Simulation summary

Within derived from AFQMC on cohesion (with the RPA's size correction), Mg2TeO5 (C2/c) is found to have a correlation part of the cohesive energy of 2.01 eV atom⁻¹.